Calculations on NbVS4 (space group Pm) with r2SCAN+rVV10 yield an effective mass of holes at 7° to the c-axis of 2.0 m_0, a m*_h,b of 3.0 m_0 and an effective hole mass along a direction tilted 7° from the normal to the b–c plane of 6.2 m_0.
With r2SCAN+rVV10, we obtain for Cs2Sr2BiAs (space group No. 99) a hole effective mass in the ab plane of 1.2 m_0 and a c-axis hole mass m_h,c of 2.3 m_0.